First-principles data

According to a photodiode's simulation (drift-diffusion, with HSE06's gap and AMSET on r2SCAN's bands), chalcopyrite CuBSe$_2$ (wavelength: 412, thickness: 2000, diameter: 80, bias: 5, gap: HSE06, bands: semilocal) has a photodiode cut-off frequency of 10.83 GHz, a quantum efficiency under 412 nm illumination of 88 %, a bandwidth-efficiency product of 9.48 GHz and a photocurrent density at saturation of 1193.6 A/cm².